Calculated properties

1. Mg$_{3}$FeO$_{6}$ (R$\bar{3}$): r²SCAN+U plasma frequency 0.95 eV, rms Fermi velocity 0.79 ×10⁵ m/s, resistivity times mean free path 46.4 ×10⁻¹⁶ Ω m², lowest plasma frequency 0.95 eV, highest plasma frequency 0.96 eV, resistivity times mean free path along best axis 43.9 ×10⁻¹⁶ Ω m²
2. Pd$_{6}$Al$_{5}$ (Immm): r2SCAN plasma frequency 5.65 eV, rms Fermi velocity 7.45 ×10⁵ m/s, resistivity times mean free path 12.5 ×10⁻¹⁶ Ω m², lowest plasma frequency 5.16 eV, highest plasma frequency 6.27 eV, resistivity times mean free path along best axis 10.5 ×10⁻¹⁶ Ω m²
3. SrIn (I4/mmm): r2SCAN plasma frequency 3.39 eV, rms Fermi velocity 5.48 ×10⁵ m/s, resistivity times mean free path 24.3 ×10⁻¹⁶ Ω m², lowest plasma frequency 2.55 eV, highest plasma frequency 4.63 eV, resistivity times mean free path along best axis 12.8 ×10⁻¹⁶ Ω m²
4. Sc2CoPtC (P4/mmm): r2SCAN plasma frequency 4.29 eV, rms Fermi velocity 4.94 ×10⁵ m/s, resistivity times mean free path 14.0 ×10⁻¹⁶ Ω m², lowest plasma frequency 3.31 eV, highest plasma frequency 5.78 eV, resistivity times mean free path along best axis 8.14 ×10⁻¹⁶ Ω m²
5. Gd$_{2}$VZnAs$_{2}$O$_{2}$ (P$\bar{4}$m2): r2SCAN plasma frequency 1.84 eV, rms Fermi velocity 2.73 ×10⁵ m/s, resistivity times mean free path 43.5 ×10⁻¹⁶ Ω m², lowest plasma frequency 0.56 eV, highest plasma frequency 2.22 eV, resistivity times mean free path along best axis 30.4 ×10⁻¹⁶ Ω m²
6. ZrTaTe$_{4}$ (P$\bar{3}$m1): r²SCAN+rVV10 plasma frequency 3.26 eV, rms Fermi velocity 4.55 ×10⁵ m/s, resistivity times mean free path 22.4 ×10⁻¹⁶ Ω m², lowest plasma frequency 0.95 eV, highest plasma frequency 3.94 eV, resistivity times mean free path along best axis 15.6 ×10⁻¹⁶ Ω m²
7. ErOsB$_{2}$ (Pnma): r2SCAN plasma frequency 1.85 eV, rms Fermi velocity 2.15 ×10⁵ m/s, resistivity times mean free path 33.1 ×10⁻¹⁶ Ω m², lowest plasma frequency 1.70 eV, highest plasma frequency 1.96 eV, resistivity times mean free path along best axis 31.2 ×10⁻¹⁶ Ω m²
8. LiThPt2Ga2 (P-3m1): r2SCAN plasma frequency 4.51 eV, rms Fermi velocity 5.24 ×10⁵ m/s, resistivity times mean free path 14.1 ×10⁻¹⁶ Ω m², lowest plasma frequency 3.71 eV, highest plasma frequency 4.87 eV, resistivity times mean free path along best axis 12.6 ×10⁻¹⁶ Ω m²
9. Au$_{4}$InGeSb$_{2}$ (Fmmm): r2SCAN plasma frequency 8.39 eV, rms Fermi velocity 10.9 ×10⁵ m/s, resistivity times mean free path 8.58 ×10⁻¹⁶ Ω m², lowest plasma frequency 8.06 eV, highest plasma frequency 8.57 eV, resistivity times mean free path along best axis 8.27 ×10⁻¹⁶ Ω m²
10. Sc$_{7}$Rh$_{2}$S$_{2}$ (Imm2): r2SCAN plasma frequency 1.51 eV, rms Fermi velocity 1.65 ×10⁵ m/s, resistivity times mean free path 39.7 ×10⁻¹⁶ Ω m², lowest plasma frequency 1.06 eV, highest plasma frequency 2.10 eV, resistivity times mean free path along best axis 21.7 ×10⁻¹⁶ Ω m²
11. HfCoRhAl (F$\bar{4}$3m): r2SCAN plasma frequency 3.55 eV, rms Fermi velocity 5.02 ×10⁵ m/s, resistivity times mean free path 20.0 ×10⁻¹⁶ Ω m²
12. ZrTaIr6 (P4/mmm): r2SCAN plasma frequency 5.14 eV, rms Fermi velocity 5.81 ×10⁵ m/s, resistivity times mean free path 11.7 ×10⁻¹⁶ Ω m², lowest plasma frequency 5.01 eV, highest plasma frequency 5.20 eV, resistivity times mean free path along best axis 11.6 ×10⁻¹⁶ Ω m²
13. Ca$_{3}$Mn$_{2}$Ir$_{2}$O$_{12}$ (P1): r²SCAN+U plasma frequency 1.57 eV, rms Fermi velocity 2.49 ×10⁵ m/s, resistivity times mean free path 53.8 ×10⁻¹⁶ Ω m², lowest plasma frequency 1.48 eV, highest plasma frequency 1.69 eV, resistivity times mean free path along best axis 47.1 ×10⁻¹⁶ Ω m²
14. Ti$_{8}$Zn (I4/mmm): r2SCAN plasma frequency 1.92 eV, rms Fermi velocity 1.88 ×10⁵ m/s, resistivity times mean free path 26.9 ×10⁻¹⁶ Ω m², lowest plasma frequency 1.90 eV, highest plasma frequency 1.93 eV, resistivity times mean free path along best axis 26.9 ×10⁻¹⁶ Ω m²
15. La$_{2}$GaGe$_{6}$ (C2/m): r2SCAN plasma frequency 3.06 eV, rms Fermi velocity 5.56 ×10⁵ m/s, resistivity times mean free path 31.1 ×10⁻¹⁶ Ω m², lowest plasma frequency 1.96 eV, highest plasma frequency 3.88 eV, resistivity times mean free path along best axis 20.2 ×10⁻¹⁶ Ω m²
16. Pa$_{2}$AgAl$_{3}$ (P6$_{3}$/mmc): r2SCAN plasma frequency 1.95 eV, rms Fermi velocity 2.02 ×10⁵ m/s, resistivity times mean free path 29.2 ×10⁻¹⁶ Ω m², lowest plasma frequency 1.94 eV, highest plasma frequency 1.96 eV, resistivity times mean free path along best axis 28.4 ×10⁻¹⁶ Ω m²
17. Ca$_{3}$Pt$_{2}$Ga$_{2}$ (Pbcm): r2SCAN plasma frequency 2.12 eV, rms Fermi velocity 3.34 ×10⁵ m/s, resistivity times mean free path 39.3 ×10⁻¹⁶ Ω m², lowest plasma frequency 1.33 eV, highest plasma frequency 2.79 eV, resistivity times mean free path along best axis 25.3 ×10⁻¹⁶ Ω m²
18. Au6GaGe2 (C2/m): r2SCAN plasma frequency 5.82 eV, rms Fermi velocity 8.49 ×10⁵ m/s, resistivity times mean free path 12.8 ×10⁻¹⁶ Ω m², lowest plasma frequency 4.98 eV, highest plasma frequency 6.23 eV, resistivity times mean free path along best axis 11.1 ×10⁻¹⁶ Ω m²
19. Mo$_{2}$CrRh$_{9}$ (P4/mmm): r2SCAN plasma frequency 4.94 eV, rms Fermi velocity 4.23 ×10⁵ m/s, resistivity times mean free path 9.50 ×10⁻¹⁶ Ω m², lowest plasma frequency 4.04 eV, highest plasma frequency 5.33 eV, resistivity times mean free path along best axis 8.03 ×10⁻¹⁶ Ω m²
20. Ca3GaAlSi2 (Imm2): r2SCAN plasma frequency 2.67 eV, rms Fermi velocity 5.27 ×10⁵ m/s, resistivity times mean free path 37.1 ×10⁻¹⁶ Ω m², lowest plasma frequency 1.08 eV, highest plasma frequency 3.28 eV, resistivity times mean free path along best axis 22.4 ×10⁻¹⁶ Ω m²
21. Zr$_{4}$ZnSn (P4/mcc): r2SCAN plasma frequency 2.84 eV, rms Fermi velocity 2.59 ×10⁵ m/s, resistivity times mean free path 17.0 ×10⁻¹⁶ Ω m², lowest plasma frequency 2.60 eV, highest plasma frequency 3.28 eV, resistivity times mean free path along best axis 13.9 ×10⁻¹⁶ Ω m²
22. Sc4RhGa12 (Im-3m): r2SCAN plasma frequency 3.94 eV, rms Fermi velocity 6.39 ×10⁵ m/s, resistivity times mean free path 21.5 ×10⁻¹⁶ Ω m²
23. CaRu$_{2}$Al$_{9}$ (P6/mmm): r2SCAN plasma frequency 2.75 eV, rms Fermi velocity 4.62 ×10⁵ m/s, resistivity times mean free path 32.1 ×10⁻¹⁶ Ω m², lowest plasma frequency 2.15 eV, highest plasma frequency 3.67 eV, resistivity times mean free path along best axis 19.5 ×10⁻¹⁶ Ω m²
24. CaMg$_{4}$Cu (Pmma): r2SCAN plasma frequency 4.83 eV, rms Fermi velocity 7.01 ×10⁵ m/s, resistivity times mean free path 15.8 ×10⁻¹⁶ Ω m², lowest plasma frequency 3.66 eV, highest plasma frequency 5.49 eV, resistivity times mean free path along best axis 12.6 ×10⁻¹⁶ Ω m²
25. BaMgAu$_{4}$Zn$_{2}$ (R$\bar{3}$m): r2SCAN plasma frequency 5.09 eV, rms Fermi velocity 7.58 ×10⁵ m/s, resistivity times mean free path 16.2 ×10⁻¹⁶ Ω m², lowest plasma frequency 3.07 eV, highest plasma frequency 5.84 eV, resistivity times mean free path along best axis 13.0 ×10⁻¹⁶ Ω m²
26. Cu$_{7}$Se$_{2}$S$_{2}$ (Cmmm): r2SCAN plasma frequency 2.62 eV, rms Fermi velocity 2.81 ×10⁵ m/s, resistivity times mean free path 21.5 ×10⁻¹⁶ Ω m², lowest plasma frequency 2.09 eV, highest plasma frequency 2.99 eV, resistivity times mean free path along best axis 16.7 ×10⁻¹⁶ Ω m²
27. Nb$_{5}$Rh$_{6}$Pd (Immm): r2SCAN plasma frequency 3.46 eV, rms Fermi velocity 2.74 ×10⁵ m/s, resistivity times mean free path 13.4 ×10⁻¹⁶ Ω m², lowest plasma frequency 2.95 eV, highest plasma frequency 3.98 eV, resistivity times mean free path along best axis 10.4 ×10⁻¹⁶ Ω m²
28. MgHfPd (P4/nmm): r2SCAN plasma frequency 5.12 eV, rms Fermi velocity 5.95 ×10⁵ m/s, resistivity times mean free path 12.2 ×10⁻¹⁶ Ω m², lowest plasma frequency 4.19 eV, highest plasma frequency 5.52 eV, resistivity times mean free path along best axis 11.0 ×10⁻¹⁶ Ω m²
29. Mg$_{3}$Pd$_{3}$Sn (Cmmm): r2SCAN plasma frequency 4.95 eV, rms Fermi velocity 6.87 ×10⁵ m/s, resistivity times mean free path 15.1 ×10⁻¹⁶ Ω m², lowest plasma frequency 3.92 eV, highest plasma frequency 5.61 eV, resistivity times mean free path along best axis 13.1 ×10⁻¹⁶ Ω m²
30. LaIrPN (P4/nmm): r2SCAN plasma frequency 2.08 eV, rms Fermi velocity 3.56 ×10⁵ m/s, resistivity times mean free path 42.7 ×10⁻¹⁶ Ω m², lowest plasma frequency 1.68 eV, highest plasma frequency 2.71 eV, resistivity times mean free path along best axis 27.5 ×10⁻¹⁶ Ω m²
31. Y7Zn3 (Amm2): r2SCAN plasma frequency 1.94 eV, rms Fermi velocity 1.91 ×10⁵ m/s, resistivity times mean free path 29.1 ×10⁻¹⁶ Ω m², lowest plasma frequency 1.11 eV, highest plasma frequency 2.45 eV, resistivity times mean free path along best axis 21.1 ×10⁻¹⁶ Ω m²
32. Sc$_{5}$Ge$_{2}$As (I4/mcm): r2SCAN plasma frequency 2.08 eV, rms Fermi velocity 2.08 ×10⁵ m/s, resistivity times mean free path 26.2 ×10⁻¹⁶ Ω m², lowest plasma frequency 1.93 eV, highest plasma frequency 2.15 eV, resistivity times mean free path along best axis 24.9 ×10⁻¹⁶ Ω m²